First-principles data

| Crystal | Symmetry | Functional | Result |
|---|---|---|---|
| Sn3GeS2Se6 | P-3m1 | LDA | unit-cell volume 276.4 Å³; number of formula units Z 1 |
| K3MoO4(OH) | Pnma | HSE06 | unit-cell volume (40 atoms) 762.0 Å³ |
| MgPt(CN)2 | I4/mmm | r2SCAN | unit-cell volume 191.5 Å³; number of atoms in the cell 12 |
| ordered Sr0.5Ca0.5RuO3 | Amm2 | PBEsol | unit-cell volume 228.1 Å³; number of atoms in the cell 20 |
| BiNiO2F2 | C2/c | PBE+U | unit-cell volume (Z = 4) 318.7 Å³ |
| CaW2O6 | P4/mmm | r2SCAN | unit-cell volume 115.4 Å³; number of atoms in the cell 9 |
| Se | P3121 | PBE+D3 | unit-cell volume (3 atoms) 77.23 Å³ |
| Sn3Pb3S2Se4 | C2 | r²SCAN+SOC | unit-cell volume (24 atoms) 663.7 Å³ |
| TlMn2FeSe4 | P2 | r2SCAN | unit-cell volume (Z = 1) 232.3 Å³ |
| CeSc4GaAl4 | R-3m | r2SCAN | unit-cell volume (hexagonal axes) 610.8 Å³; number of formula units Z 3 |
| HfZrTiNi4As2P2 | Pm | PBEsol | unit-cell volume 158.1 Å³; number of formula units Z 1; volume per atom 14.37 Å³ |
| KClO4 | Pnma | HSE06+D3 | unit-cell volume 353.8 Å³; number of formula units Z 4 |
| La2N3 | P-3m1 | r2SCAN | unit-cell volume 86.31 Å³; number of formula units Z 1 |
| AuNbSbTe4 | Cmcm | r²SCAN+rVV10 | unit-cell volume 824.9 Å³; number of formula units Z 4 |
| SnSb3Te6 | Cm | r²SCAN+D3(BJ) | unit-cell volume (20 atoms) 646.0 Å³; volume per atom 32.30 Å³ |
| TiN | - | PBE | unit-cell volume 76.66 Å³; number of atoms in the cell 8 |
| Fe3Te4 | C2/c | r2SCAN | unit-cell volume (Z = 4) 660.2 Å³ |
| ordered PtSi0.25Ge0.75 | Pmm2 | HSE06 | unit-cell volume 159.7 Å³; number of atoms in the cell 8; volume per atom 19.97 Å³ |
| ordered Cd0.5Zn0.5S0.5Se0.5 | P3m1 | PET-OMat-S (machine-learned potential) | unit-cell volume 99.51 Å³; number of atoms in the cell 4 |
| YPd2P2 | P4/mmm | PET-OMat-S (machine-learned potential) | unit-cell volume (5 atoms) 83.25 Å³ |
| TaVC | P3m1 | r2SCAN | unit-cell volume (3 atoms) 37.08 Å³ |
| LaYRu2Co2B4 | C222 | PBEsol | unit-cell volume 270.3 Å³; number of formula units Z 2; volume per atom 13.52 Å³ |
| rock-salt CaS | - | r2SCAN | unit-cell volume 185.6 Å³; number of formula units Z 4 |
| ZnPbSn4N2 | P-6m2 | optB88-vdW | unit-cell volume (8 atoms) 180.7 Å³ |